Simulation summary

Formula & Space group & Method & Result \\
\hline
orthorhombic InMgSb & No. 62 & r2SCAN+rVV10 & square root of the a-axis mean-square displacement of Mg at 298 K 0.141 Å; Mg rms displacement from equilibrium along b, ⟨u_b²⟩^(1/2), at 298 K 0.135 Å; rms vibrational amplitude of magnesium in the c direction at 298 K 0.152 Å; square root of the a-axis mean-square displacement of In at 298 K 0.162 Å; In rms displacement from equilibrium along b, ⟨u_b²⟩^(1/2), at 298 K 0.188 Å; rms vibrational amplitude of indium in the c direction at 298 K 0.167 Å \\
orthorhombic GaSc3O & No. 63 & r2SCAN meta-GGA & square root of the a-axis mean-square displacement of O at 298 K 0.076 Å; O rms displacement from equilibrium along b, ⟨u_b²⟩^(1/2), at 298 K 0.077 Å; rms vibrational amplitude of oxygen in the c direction at 298 K 0.072 Å \\
Tutton salt Rb2Mn(SO4)2·6H2O & - & r2SCAN+U & square root of the a-axis mean-square displacement of O at 298 K 0.170 Å; O rms displacement from equilibrium along b, ⟨u_b²⟩^(1/2), at 298 K 0.166 Å; rms vibrational amplitude of oxygen in the c direction at 298 K 0.168 Å \\
Ba3MgRu2O9 & P-3m1 & r2SCAN meta-GGA & rms vibrational amplitude of barium in the c direction at 298 K 0.071 Å; rms thermal displacement of Ba atoms normal to the c axis at 298 K 0.071 Å; rms vibrational amplitude of magnesium in the c direction at 298 K 0.072 Å; rms thermal displacement of Mg atoms normal to the c axis at 298 K 0.073 Å; rms vibrational amplitude of ruthenium in the c direction at 298 K 0.051 Å; rms thermal displacement of Ru atoms normal to the c axis at 298 K 0.052 Å \\
orthorhombic CuBa2F6 & No. 64 & r2SCAN meta-GGA & square root of the a-axis mean-square displacement of Ba at 298 K 0.100 Å; Ba rms displacement from equilibrium along b, ⟨u_b²⟩^(1/2), at 298 K 0.097 Å; rms vibrational amplitude of barium in the c direction at 298 K 0.104 Å; square root of the a-axis mean-square displacement of Cu at 298 K 0.091 Å; Cu rms displacement from equilibrium along b, ⟨u_b²⟩^(1/2), at 298 K 0.093 Å; rms vibrational amplitude of copper in the c direction at 298 K 0.099 Å \\
α-Mo3Bi2O12 & - & r2SCAN meta-GGA & square root of the a-axis mean-square displacement of Bi at 298 K 0.091 Å; Bi rms displacement from equilibrium along b, ⟨u_b²⟩^(1/2), at 298 K 0.098 Å; rms vibrational amplitude of bismuth in the c direction at 298 K 0.086 Å; square root of the a-axis mean-square displacement of Mo at 298 K 0.086 Å; Mo rms displacement from equilibrium along b, ⟨u_b²⟩^(1/2), at 298 K 0.077 Å; rms vibrational amplitude of molybdenum in the c direction at 298 K 0.100 Å \\